Computed values

lanthanum ruthenium vanadium oxide La2RuVO6 (P4/mmm) by MACE-MPA-0 (machine-learned potential) -> volume of the unit cell 125.2 Å³, number of formula units Z 1
intermetallic Zr2NbCo2 (Immm) by MACE-MPA-0 (machine-learned potential) -> volume of the unit cell 171.0 Å³, number of formula units Z 2